Computed values

According to r2SCAN+rVV10, Cs2LiAmCl6 in #225 has an absolute local spin moment on Am including SOC of 5.52 μ_B and a total spin moment M_spin with spin–orbit coupling (SOC) of 5.83 μB per formula unit.
At the HSE06 + spin-orbit coupling level, conduction-band electrons in Ca2Ag3TaO6 in #12 shows a thermoelectric power at 300 K and a carrier density of 1e+18 cm⁻³ of -443 μV K⁻¹, a thermoelectric power at 300 K and a carrier density of 1e+19 cm⁻³ of -250 μV K⁻¹, a thermoelectric power at 300 K and a carrier density of 1e+20 cm⁻³ of -91 μV K⁻¹ and a thermoelectric power at 300 K and a carrier density of 1e+21 cm⁻³ of -25 μV K⁻¹.
According to TM, the (001) surface of Ca2GeS4 in Fddd (11.3 Å film) has a computed Eg (direct) of 2.339 eV.
According to DFT-HSE06, Ta2MoN3 in #155 (uniaxial ε_[0001] = +2%, ε⊥ = 0) has a computed energy gap of 0.00 eV.
According to DFT-r2SCAN, a substitutional Y impurity at the La site (YLa) (site 2 of 2) in La6IrCoPt2 in #146 (substitution level 1/24) (remark: doubtful: two programs disagree under PBEsol) has a cell parameter along the c axis of 19.91 angstrom.
At the DFT-r2SCAN level, Au6Sn2Sb in #12 shows a width of the hyperbolic region of 0.00 eV and an average imaginary part of the interband relative permittivity (800–2500 nm) of 62.
At the DFT-r2SCAN level, BeCN2 in #119 shows a lowest zone-center optical phonon frequency (negative if imaginary) of 368.4 cm-1, a ⟨ε∞⟩ of 3.493, a static refractive index n(0) averaged over directions of 1.869 and an optical birefringence (extraordinary minus ordinary) of 0.649.
At the DFT-r2SCAN level, HfZrNi2Pd2In2 in #115 (remark: metallic, and in good metals electrons carry most of the heat) shows a B/G ratio of 3.45, a longitudinal sound velocity vL of 4.55 km s⁻¹, a vt of 2.08 km s⁻¹, an average sound speed v_avg of 2.35 km s⁻¹, a Debye characteristic temperature of 274 K and a κL,min of 0.75 W/m-K.